According to r2SCAN + spin-orbit coupling, Rb2SnTe3O12 (R-3m, no. 166) has a VB spin splitting of 0.00 meV, a spin-splitting parameter α of the valence band of 0.00 eV Å, a CB spin splitting of 0.00 meV and a CB spin-splitting coefficient α of 0.00 eV Å.

At the r2SCAN + spin-orbit coupling level, SrLa2SnN4 (Cmcm, no. 63) shows a VB spin splitting of 0.00 meV, a spin-splitting parameter α of the valence band of 0.00 eV Å, a CB spin splitting of 0.00 meV and a CB spin-splitting coefficient α of 0.00 eV Å.

According to r2SCAN + spin-orbit coupling, Rb2HfO2(OH)2 (C2/m, no. 12) has a VB spin splitting of 0.00 meV, a spin-splitting parameter α of the valence band of 0.00 eV Å, a CB spin splitting of 0.00 meV and a CB spin-splitting coefficient α of 0.00 eV Å.

According to r2SCAN + spin-orbit coupling, Ba(OH)Br (Pnma, no. 62) has a VB spin splitting of 0.00 meV, a spin-splitting parameter α of the valence band of 0.00 eV Å, a CB spin splitting of 0.00 meV and a CB spin-splitting coefficient α of 0.00 eV Å.

According to r2SCAN + spin-orbit coupling, BaPb2(BO3)2 (P-3) has a VB spin splitting of 0.00 meV, a spin-splitting parameter α of the valence band of 0.00 eV Å, a CB spin splitting of 0.00 meV and a CB spin-splitting coefficient α of 0.00 eV Å.

At the r2SCAN + spin-orbit coupling level, LaTaON2 (P1) shows a VB spin splitting of 3 meV, a CB spin splitting of 12 meV and a CB spin-splitting coefficient α of 0.28 eV Å.

According to r2SCAN + spin-orbit coupling, CaCd3(CO3)4 (R32, no. 155) has a VB spin splitting of 0.00 meV and a CB spin splitting of 0.00 meV.

At the r2SCAN + spin-orbit coupling level, KAs4O6I (P6/mmm) shows a VB spin splitting of 0.00 meV, a spin-splitting parameter α of the valence band of 0.00 eV Å, a CB spin splitting of 0.00 meV and a CB spin-splitting coefficient α of 0.00 eV Å.